1. Sr2Fe3O3Se2 (space group Pbam): HSE06 theoretical smallest direct band-gap energy Eg,dir 3.22 eV
2. NiCrTeO6 (space group P-31c): HSE06 theoretical smallest direct band-gap energy Eg,dir 1.87 eV
3. Cu2PdF6 (space group C2/c): HSE06 theoretical smallest direct band-gap energy Eg,dir 2.94 eV
4. RbFeCrS3 (space group P2_1/m): HSE06 theoretical smallest direct band-gap energy Eg,dir 0.99 eV
5. Cs3Ag2PuCl8 (space group C2/m): r2SCAN+U theoretical smallest direct band-gap energy Eg,dir 1.92 eV, theoretical Eg (with SOC) 1.80 eV
6. Sr5Ga6O14 (space group Cmc2_1): HSE06 theoretical smallest direct band-gap energy Eg,dir 4.72 eV
7. CaFeSi2O6 (space group C2/c): GW (G₀W₀@r2SCAN) theoretical smallest direct band-gap energy Eg,dir 3.12 eV, theoretical Eg (with SOC) 3.11 eV, Z factor at the valence band edge 0.63, Z factor at the conduction band edge 0.65
8. Be2B2O5 (space group Imm2): HSEsol theoretical smallest direct band-gap energy Eg,dir 7.61 eV, density ρ 3.19 g/cc, energy above the lowest-energy combination of other phases 125 meV/atom
9. Ho2GeI2 (space group R-3m): HSE06 (remark: 4f levels left out) theoretical smallest direct band-gap energy Eg,dir 0.95 eV
10. La10Bi8O27 (space group P1): HSE06 theoretical smallest direct band-gap energy Eg,dir 2.31 eV, theoretical Eg (with SOC) 2.19 eV, density ρ 7.10 g/cc, energy above the lowest-energy combination of other phases 6 meV/atom
11. Bi3AsTe3 (space group P2_1/m): HSE06 theoretical smallest direct band-gap energy Eg,dir 0.50 eV, theoretical Eg (with SOC) 0.00 eV
12. AsO2 (space group Pnma): HSE06 theoretical smallest direct band-gap energy Eg,dir 5.74 eV, theoretical Eg (with SOC) 5.53 eV